At the AM05 level, cubic Zr4C3N (Pm-3m, #221) shows a cell volume (Z = 1) of 100.1 Å³ and a volume per atom of 12.51 Å³.